DFT results

Hf2ZnIn in P4/mmm | r²SCAN | nearest-neighbour Hf–In distance: 3.01 angstrom | nearest-neighbour Hf–Zn distance: 3.01 angstrom
Pt2CuS4 in No. 10 | r²SCAN | nearest-neighbour Cu–S distance: 2.28 angstrom | nearest-neighbour Pt–S distance: 2.33 angstrom